spinel GeNi2O4, Sn atom occupying a Ni lattice site (SnNi), 25% Sn
functional: PBEsol+DMFT
largest lasting moment of a d shell in the paramagnet: 1.901 μB
largest instantaneous moment of a d shell: 1.933 μB

La2Co2Si (space group R-3m)
functional: PBEsol+DMFT
largest lasting moment of a d shell in the paramagnet: 0.120 μB
largest instantaneous moment of a d shell: 1.391 μB
mass enhancement of the quasiparticles: 1.160

Fe4Ni3Mn (space group Pmmm)
functional: PBEsol+DMFT
largest lasting moment of a d shell in the paramagnet: 1.933 μB
largest instantaneous moment of a d shell: 2.567 μB

Ba3Fe2PbO9 (space group P-3m1)
functional: PBEsol+DMFT
largest lasting moment of a d shell in the paramagnet: 3.812 μB
largest instantaneous moment of a d shell: 3.966 μB

Co4Ga2ScTa (space group P-6m2, #187)
functional: PBEsol+DMFT
largest lasting moment of a d shell in the paramagnet: 0.371 μB
largest instantaneous moment of a d shell: 1.460 μB
mass enhancement of the quasiparticles: 1.534

Co5Mg2Ru3Zr6 (space group Pm, #6)
functional: PBEsol+DMFT
largest lasting moment of a d shell in the paramagnet: 0.465 μB
largest instantaneous moment of a d shell: 1.492 μB
mass enhancement of the quasiparticles: 1.575

FeSi (space group P2_1/c, #14)
functional: PBEsol+DMFT
largest lasting moment of a d shell in the paramagnet: 0.438 μB
largest instantaneous moment of a d shell: 1.680 μB
mass enhancement of the quasiparticles: 1.566

FeMn2Te4 (space group C2/m, #12)
functional: PBEsol+DMFT
largest lasting moment of a d shell in the paramagnet: 3.218 μB
largest instantaneous moment of a d shell: 3.430 μB

In3Ni2 (space group P-3m1, #164)
functional: PBEsol+DMFT
largest lasting moment of a d shell in the paramagnet: 0.037 μB
largest instantaneous moment of a d shell: 0.953 μB
mass enhancement of the quasiparticles: 1.214

MoP2 (space group Cmc21), at 9 GPa
functional: PBEsol+DMFT
largest lasting moment of a d shell in the paramagnet: 0.051 μB
largest instantaneous moment of a d shell: 1.694 μB
mass enhancement of the quasiparticles: 1.073

CaMn2NP (space group Cmcm, #63)
functional: PBEsol+DMFT
largest lasting moment of a d shell in the paramagnet: 1.104 μB
largest instantaneous moment of a d shell: 2.242 μB
mass enhancement of the quasiparticles: 2.401

Ta5Ti2 (space group R-3m, #166)
functional: PBEsol+DMFT
largest lasting moment of a d shell in the paramagnet: 0.271 μB
largest instantaneous moment of a d shell: 1.626 μB
mass enhancement of the quasiparticles: 1.095

CrB-type BNi
functional: PBEsol+DMFT
largest lasting moment of a d shell in the paramagnet: 0.025 μB
largest instantaneous moment of a d shell: 1.054 μB
mass enhancement of the quasiparticles: 1.165

AlFe2Ti (space group P4/mmm, #123)
functional: PBEsol+DMFT
largest lasting moment of a d shell in the paramagnet: 0.396 μB
largest instantaneous moment of a d shell: 1.698 μB
mass enhancement of the quasiparticles: 1.541

FeGa2Pt (space group P4/mmm, #123), on the lattice of FeNiGa2
functional: PBEsol+DMFT
largest lasting moment of a d shell in the paramagnet: 0.323 μB
largest instantaneous moment of a d shell: 1.671 μB
mass enhancement of the quasiparticles: 1.499

Co3Ru2 (space group P3m1, #156), Ni atom occupying a Ru lattice site (NiRu) (site 4 of 4), 25% Ni
functional: PBEsol+DMFT
largest lasting moment of a d shell in the paramagnet: 0.859 μB
largest instantaneous moment of a d shell: 1.664 μB

Cr3Si-type NiV3
functional: PBEsol+DMFT
largest lasting moment of a d shell in the paramagnet: 0.303 μB
largest instantaneous moment of a d shell: 1.904 μB
mass enhancement of the quasiparticles: 1.370

HNbSe2 (space group R3m, #160)
functional: PBEsol+DMFT
largest lasting moment of a d shell in the paramagnet: 0.000 μB
largest instantaneous moment of a d shell: 1.664 μB

CNTi2W2 (space group I-4m2, #119), (100) face, 6.3 Å film
functional: PBEsol+DMFT
largest lasting moment of a d shell in the paramagnet: 0.177 μB
largest instantaneous moment of a d shell: 1.561 μB
mass enhancement of the quasiparticles: 1.110

NbCo2Ga (space group Fm-3m), Sn substituting for Ga, 1 in 8
functional: PBEsol+DMFT
largest lasting moment of a d shell in the paramagnet: 0.594 μB
largest instantaneous moment of a d shell: 1.699 μB

CrHfN (space group P4/nmm, #129), +1% uniaxial strain along [001]
functional: PBEsol+DMFT
largest lasting moment of a d shell in the paramagnet: 0.349 μB
largest instantaneous moment of a d shell: 2.018 μB
mass enhancement of the quasiparticles: 1.392

CuAl2O4 (space group Fd-3m), +1% uniaxial strain along [111], other dimensions held
functional: PBEsol+DMFT
largest lasting moment of a d shell in the paramagnet: 0.947 μB
largest instantaneous moment of a d shell: 0.975 μB

Co2MoRh (space group P3m1, #156)
functional: PBEsol+DMFT
largest lasting moment of a d shell in the paramagnet: 0.967 μB
largest instantaneous moment of a d shell: 1.764 μB
mass enhancement of the quasiparticles: 2.152

NV6Zn2 (space group P4/mmm, #123), on the lattice of Ni6Zn2N
functional: PBEsol+DMFT
largest lasting moment of a d shell in the paramagnet: 0.215 μB
largest instantaneous moment of a d shell: 1.863 μB
mass enhancement of the quasiparticles: 1.307